Simulation summary

1. Si0.125Ge0.875/Si0.6875Ge0.3125 on Si0.75Ge0.25(001): HSE06 with spin–orbit coupling conduction band offset of Si₀.₆₈₇₅Ge₀.₃₁₂₅ with respect to Si₀.₁₂₅Ge₀.₈₇₅ -0.232 eV, valence band offset of Si₀.₁₂₅Ge₀.₈₇₅ with respect to Si₀.₆₈₇₅Ge₀.₃₁₂₅ 0.587 eV, calculated E_g(Si₀.₁₂₅Ge₀.₈₇₅) 0.654 eV, calculated E_g(Si₀.₆₈₇₅Ge₀.₃₁₂₅) 1.01 eV
2. RbMnP₂O₇ [P2₁/c], (001)-oriented surface, terminated by half a layer of O over O, Rb, P, PO, O, Mn₂O₆, O, PO, P, Rb, O and 2 O, from the bulk band edges: r2SCAN+U surface ionization potential (IP) 7.19 eV